First-principles data

According to r2SCAN+rVV10, SnO [Pbca] has a unit cell volume (16 atoms) of 304.2 Å³ and a volume per atom of 19.01 Å³. At the optPBE-vdW level, Cu2 Ge1 Mg1 Te4 [I-42m, no. 121] shows a unit cell volume (16 atoms) of 475.4 Å³. According to r2SCAN+U, Ca2 Mn2 O5 [Cm, no. 8] has a unit cell volume of 442.4 Å³, a number of formula units Z of 4 and a volume per atom of 12.29 Å³. According to DFT (r2SCAN), La6 O12 Ta1 [R-3, no. 148] has a unit cell volume (hexagonal axes, Z = 3) of 916.6 Å³ and a volume per atom of 16.08 Å³. At the DFT (r2SCAN) level, Sr3PtTe4 [R-3m] shows a unit cell volume (hexagonal axes, 24 atoms) of 789.4 Å³ and a volume per atom of 32.89 Å³. At the MACE-MPA-0 (machine-learned potential) level, Al2 Cs1 K1 Si2 [P4mm, no. 99] shows a unit cell volume of 169.9 Å³, a number of atoms in the cell of 6 and a volume per atom of 28.31 Å³. At the DFT (r2SCAN) level, MgSb2O6 (magnesium antimonate) [C2/m, no. 12] shows a unit cell volume of 221.3 Å³ and a number of formula units Z of 2. According to r2SCAN+D4, Pt1 Te1 [R-3m, no. 166] has a unit cell volume (hexagonal axes, 12 atoms) of 276.4 Å³. At the DFT (r2SCAN) level, Pt2 W1 Zn1 [P4/mmm, no. 123] shows a unit cell volume of 59.12 Å³ and a number of atoms in the cell of 4. At the DFT (r2SCAN) level, C15 LaRu2 shows a unit cell volume (Z = 8) of 454.6 Å³. At the HSEsol level, chalcopyrite ZnSiAs2 [I-42d] shows a unit cell volume of 337.4 Å³ and a number of atoms in the cell of 16. At the SCAN level, H4 Pd1 Rb2 [I4/mmm, no. 139] shows a unit cell volume (14 atoms) of 292.3 Å³. At the DFT (r2SCAN) level, Mo5 Ni1 V6 [Immm, no. 71] shows a unit cell volume (Z = 2) of 334.1 Å³ and a volume per atom of 13.92 Å³. According to r2SCAN+U, Ge1 Ni1 O5 Pt1 [P-1, no. 2] has a unit cell volume of 160.5 Å³ and a number of atoms in the cell of 16. At the GFN1-xTB (tight binding) level, Al4 As2 Ga3 P5 [R3m, no. 160] shows a unit cell volume (hexagonal axes) of 928.2 Å³, a number of atoms in the cell of 42 and a volume per atom of 22.10 Å³. At the DFT (r2SCAN) level, Mn3TeO6 [R-3] (remark: not the ground state) shows a unit cell volume (hexagonal axes, Z = 6) of 725.8 Å³ and a volume per atom of 12.10 Å³. At the MACE-MPA-0 (machine-learned potential) level, FePd (iron palladium) [P63/mmc, no. 194] shows a unit cell volume (Z = 2) of 56.30 Å³. According to rigid-ion Morse (force field), ZrGeO4 [P2/c] has a unit cell volume of 146.5 Å³, a number of atoms in the cell of 12 and a volume per atom of 12.20 Å³. At the PET-MAD-S 1.6 (machine-learned potential) level, Br1 Hf1 I5 Rb2 [I4mm, no. 107] shows a unit cell volume (Z = 2) of 754.7 Å³. According to r2SCAN+U, spessartine (Mn3Al2Si3O12) has a unit cell volume of 1570 Å³ and a number of formula units Z of 8. At the DFT (r2SCAN) level, Ru7 Ta6 [P-1, no. 2] shows a unit cell volume of 1224 Å³ and a number of formula units Z of 6. At the DFT (r2SCAN) level, O4 Si1 Sn1 [Cmmm, no. 65] shows a unit cell volume of 118.2 Å³ and a number of atoms in the cell of 12. According to r2SCAN+rVV10, Ag1 In2 Sb1 Te2 [Cm, no. 8] has a unit cell volume (12 atoms) of 407.9 Å³. According to r2SCAN+rVV10, C8H12N2O6 [P21/c] has a unit cell volume of 472.1 Å³ and a number of atoms in the cell of 56.